Computed values

formula  space group  system  method  remark  result
C5H4O2N4  No. 2  -  r2SCAN+rVV10  -  average electron effective mass 4.50 m_e
Cd2HgZnS4  No. 115  -  LDA  -  hole effective mass (harmonic mean over directions) 0.197 m_e; G_Hill 20.68 GPa; Hill Young's modulus EH 56.62 GPa; second-order elastic constant C11 105.1 GPa; second-order elastic constant C12 44.35 GPa
AlN  Fm-3m  Si on N's site  r2SCAN with HSE06 band edges  further charges may be stable  number of singly occupied orbitals in the +3 charge state 0.00; number of singly occupied orbitals in the +2 charge state 3; number of singly occupied orbitals in the +1 charge state 2; number of singly occupied orbitals in the 0 charge state 1; number of singly occupied orbitals in the -1 charge state 0.00
Rb2Cd2PBi  No. 99  -  PBEsol  -  G_Hill 13.36 GPa; Hill Young's modulus EH 33.60 GPa; second-order elastic constant C11 51.86 GPa; second-order elastic constant C12 12.15 GPa; second-order elastic constant C13 13.40 GPa; second-order elastic constant C33 31.03 GPa
Y2Zn3Ge  No. 25  -  r2SCAN  -  formation energy per atom -0.58 eV per atom
K2NaTlF6  No. 225  -  r2SCAN shifted to the HSE06 gap  -  refractive index n (λ → ∞) 1.46; electronic part of the relative permittivity (εel) 2.13; optical constant n at 589 nm 1.47; Abbe number Vd 59; photon energy at which the direct absorption coefficient reaches 1 μm⁻¹ 6.43 eV; calculated absorption onset relative to the band gap 0.73 eV
Fe2Ni  Cmcm  -  r2SCAN with spin–orbit coupling  -  spin-only saturation magnetization μ₀M_s 2.19 T
In3Ga3N4As2  No. 8  neutral antisite In on the Ga sublattice (In_Ga) (next to 4 N), 36-atom cell  PBEsol  -  electronic DOS in a window of about ±0.4 eV centered on the Fermi energy 0.086 states/eV per atom
SrY6Te8  No. 225  -  r2SCAN+rVV10  -  strontium 4d density of states at the Fermi energy per eV per strontium atom 0.24; yttrium 4d density of states at the Fermi energy per eV per yttrium atom 0.65; tellurium 5s density of states at the Fermi energy per eV per tellurium atom 0.004; tellurium 5p density of states at the Fermi energy per eV per tellurium atom 0.061
LaMgCu2  No. 194  neutral Cu-site vacancy (V_Cu), Cu-rich  r2SCAN  -  ΔEf without atomic relaxation 0.58 eV
RbCoNbSe3  No. 11  -  HSE06  -  calculated smallest valence-to-conduction band separation at the same k-point 1.21 eV
SrCaCd2Pb2  No. 156  -  r2SCAN  -  interband ε2 at 3 eV 13; interband ε2 at 5 eV 4.2